First-principles data

crystal & space group & method & remark & result \\
\hline
Co$_{3}$Mn$_{5}$N$_{2}$ & Pmm2, No. 25 & AM05 & doubtful; another spin order may be lower & net magnetic moment 7.47 μB/formula unit \\
Ba$_{3}$Se$_{6}$Ti$_{2}$ & I4/mmm, No. 139 & MS-B86bl & doubtful; another spin order may be lower & total magnetic moment 1.72 μB per formula unit \\